{"formula": "Mn3BN3", "sg": "P4/mmm", "xc": "PBEsol", "conventional cell volume [Å³]": 58.77, "number of formula units Z": 1}
{"formula": "Na6Cr7O14", "sg": "R-3", "xc": "PBE+U", "unit cell volume (hexagonal axes, 81 atoms) [Å³]": 897.5}
{"formula": "YLuCl2Br4", "sg": "C2", "xc": "r²SCAN+D3(BJ)", "conventional cell volume (Z = 2) [Å³]": 524.9}
{"formula": "NaLuCl4", "sg": "Pbcn", "xc": "r2SCAN", "unit cell volume [Å³]": 669.8, "number of formula units Z": 4}
{"formula": "LaRu2P2", "sg": "I4/mmm", "xc": "PBEsol", "unit cell volume (10 atoms) [Å³]": 170.6}
{"formula": "Cd3Po2Se", "sg": "Imm2", "xc": "r2SCAN", "unit cell volume [Å³]": 419.5, "number of atoms in the cell": 12}
{"formula": "Al2In2P2AsSb", "sg": "P1", "xc": "SOGGA", "unit cell volume [Å³]": 201.2, "number of atoms in the cell": 8}
{"formula": "BaSrAu2", "sg": "P4/mmm", "xc": "LAK", "conventional cell volume [Å³]": 128.7, "number of atoms in the cell": 4}
{"formula": "LiNi2O4", "sg": "Imma", "xc": "r²SCAN+U", "unit cell volume (28 atoms) [Å³]": 258.4, "volume per atom [Å³]": 9.230}
{"formula": "Li2SiSe2S", "sg": "Cc", "xc": "HSE06", "unit cell volume [Å³]": 521.1, "number of atoms in the cell": 24}
{"formula": "KMgGeSe3", "sg": "Cm", "xc": "PBE", "unit cell volume (24 atoms) [Å³]": 674.4}
{"formula": "LaAl3SiC4", "sg": "Cm", "xc": "HSEsol", "conventional cell volume (18 atoms) [Å³]": 218.7}